First-principles data

| compound | symmetry | case | functional | remark | result |
|---|---|---|---|---|---|
| wurtzite AlN | - | Pd on the Al site (PdAl) | r²SCAN with HSE06 band edges | - | number of unpaired spins in charge state +2 1; number of unpaired spins in charge state +1 2; number of unpaired spins in charge state 0 3; number of unpaired spins in charge state -1 2; number of unpaired spins in charge state -2 1; number of unpaired spins in charge state -3 0.00 |
| MgCd$_{4}$Te$_{5}$ | I$\bar{4}$m2 | Mg vacancy (VMg) | r²SCAN+rVV10 with HSE06 band edges | further charges may be stable | number of unpaired spins in charge state +2 0.00; number of unpaired spins in charge state 0 0.00; number of unpaired spins in charge state -1 1; number of unpaired spins in charge state -2 0.00 |
| CrVO4-type InPO$_{4}$ | - | Cl on the O site (ClO), 8f site at (0, 0.25, 0.06) | r²SCAN with HSE06 band edges | - | number of unpaired spins in charge state +1 0.00; number of unpaired spins in charge state 0 1; number of unpaired spins in charge state -1 0.00 |
| Cd$_{3}$BeTe$_{4}$ | P$\bar{4}$3m | In on the Cd site (InCd) | r²SCAN+rVV10 with HSE06 band edges | - | number of unpaired spins in charge state +1 0.00; number of unpaired spins in charge state 0 1; number of unpaired spins in charge state -1 0.00 |
| Ba$_{4}$In$_{2}$Te$_{2}$Se$_{5}$ | P4/mbm | F on the Te site (FTe) | r²SCAN+rVV10 with HSE06 band edges | - | number of unpaired spins in charge state +1 0.00; number of unpaired spins in charge state -1 0.00; number of unpaired spins in charge state -2 1; number of unpaired spins in charge state -3 0.00 |
| double perovskite La$_{2}$ZnPtO$_{6}$ | - | Pt on the Zn site (PtZn) | r²SCAN with HSE06 band edges | further charges may be stable | number of unpaired spins in charge state +2 0.00; number of unpaired spins in charge state +1 1; number of unpaired spins in charge state 0 2; number of unpaired spins in charge state -1 1 |
| Ca$_{2}$B$_{6}$O$_{11}$ | P2$_{1}$/c | Li on the Ca site (LiCa), atomic position 4e: 0.42, 0.16, 0.64 | r²SCAN with HSE06 band edges | further charges may be stable | number of unpaired spins in charge state 0 1; number of unpaired spins in charge state -1 0.00 |
| Mg$_{2}$TeSe | I$\bar{4}$2d | F on the Te site (FTe) | r²SCAN+rVV10 with HSE06 band edges | - | number of unpaired spins in charge state +1 0.00; number of unpaired spins in charge state 0 1; number of unpaired spins in charge state -1 0.00 |
| AgIn$_{2}$AsS$_{2}$ | I$\bar{4}$m2 | Ag on the In site (AgIn) | r²SCAN+rVV10 with HSE06 band edges | further charges may be stable | number of unpaired spins in charge state -1 1 |
| 3R-AgRhO$_{2}$ | - | C on the O site (CO) | r²SCAN with HSE06 band edges | further charges may be stable | number of unpaired spins in charge state 0 0.00; number of unpaired spins in charge state -1 1 |
| Al$_{11}$O$_{15}$N | P1 | O vacancy (VO), Wyck. 1a, frac. coords. 0.5 1.0 0.25 | r²SCAN with HSE06 band edges | further charges may be stable | number of unpaired spins in charge state +2 0.00; number of unpaired spins in charge state +1 1; number of unpaired spins in charge state 0 0.00 |
| Ca2PtSnO6 | P21/c | F on O's site, site 4e at 0.14 0.2 0.45 | r²SCAN with HSE06 band edges | further charges may be stable | number of unpaired spins in charge state +1 0.00; number of unpaired spins in charge state 0 1 |
| AgScP2Se6 | P-31c | As on Se's site | r²SCAN+rVV10 with HSE06 band edges | further charges may be stable | number of unpaired spins in charge state 0 1; number of unpaired spins in charge state -1 0.00 |
| chalcopyrite LiAlTe$_{2}$ | - | Al on the Te site (AlTe) | r²SCAN+rVV10 with HSE06 band edges | further charges may be stable | number of unpaired spins in charge state +3 0.00; number of unpaired spins in charge state +1 0.00; number of unpaired spins in charge state 0 1; number of unpaired spins in charge state -1 2; number of unpaired spins in charge state -2 1 |
| WMoS$_{4}$ | P$\bar{3}$m1 | H interstitial (H$_\text{i}$) | r²SCAN+rVV10 with HSE06 band edges | - | number of unpaired spins in charge state +1 0.00; number of unpaired spins in charge state 0 1; number of unpaired spins in charge state -1 0.00 |
| K2Zn(H2P2O7)2·2H2O | P-1 | K vacancy | r²SCAN with HSE06 band edges | further charges may be stable | number of unpaired spins in charge state 0 1; number of unpaired spins in charge state -1 0.00 |